PBEsol predicts that CuLa2LiO2S2 in P-4m2, No. 115 ((100) in-plane biaxial strain of -0.8%) has a strain-induced change in total energy of 1.119 meV atom⁻¹ and an average in-plane normal stress (+ tensile, − compressive) of -1.375 GPa.

LDA predicts that CdN2Si in I-42d, No. 122 ((001) in-plane biaxial strain of -2.4%) has a strain-induced change in total energy of 9.969 meV atom⁻¹ and an average in-plane normal stress (+ tensile, − compressive) of -6.017 GPa.